C8H4CuN4NiS4 [P42/mmc] was studied in r2SCAN+rVV10, where its entropy of lattice vibrations at 50 K equals 42 J/(mol K), its entropy of lattice vibrations at 100 K equals 99 J/(mol K), its entropy of lattice vibrations at 200 K equals 211 J/(mol K), its entropy of lattice vibrations at 298 K equals 306 J/(mol K), its entropy of lattice vibrations at 600 K equals 543 J/(mol K) and its entropy of lattice vibrations at 1000 K equals 768 J/(mol K).

Within PBEsol+DMFT, FePS4 [C2/m] is found to have a Sommerfeld coefficient γ of 64.02 mJ/(mol K²).

Within r2SCAN+rVV10, InMoS2 [P63/mmc] is found to have a distance to the convex hull of 77 meV/atom, an energy of cohesion of 4.37 eV/atom, a DOS(EF) of 0.39 per eV per atom, a bare Sommerfeld coefficient of 3.68 mJ/(mol K²) and a D_calc of 5.73 g/cm^3.

MnIrPt14 [Amm2] was studied in r²SCAN, where its distance to the convex hull equals 59 meV/atom, its energy of cohesion equals 5.69 eV/atom, its DOS(EF) equals 1.51 per eV per atom, its bare Sommerfeld coefficient equals 56.8 mJ/(mol K²), its D_calc equals 20.35 g/cm^3 and its formation energy E_f calculated with spin–orbit coupling (SOC) equals -0.073 eV/atom.

Ti4VGa3 [I4/mmm] was studied in r²SCAN, where its distance to the convex hull equals 59 meV/atom, its energy of cohesion equals 4.42 eV/atom, its DOS(EF) equals 0.28 per eV per atom, its bare Sommerfeld coefficient equals 5.20 mJ/(mol K²) and its D_calc equals 6.12 g/cm^3.

CeCrOS2 [C2/m] was studied in r²SCAN, where its distance to the convex hull equals 0.0 meV/atom, its energy of cohesion equals 5.49 eV/atom, its DOS(EF) equals 0.45 per eV per atom, its bare Sommerfeld coefficient equals 5.30 mJ/(mol K²) and its D_calc equals 5.32 g/cm^3.

Fe2AlS2 [I4/mmm] was studied in PBEsol+DMFT, where its Sommerfeld coefficient γ equals 4.390 mJ/(mol K²).

Within r²SCAN, CaCu3Zn2 [Cmcm] is found to have a distance to the convex hull of 43 meV/atom, an energy of cohesion of 2.94 eV/atom, a DOS(EF) of 0.41 per eV per atom, a bare Sommerfeld coefficient of 5.88 mJ/(mol K²) and a D_calc of 6.09 g/cm^3.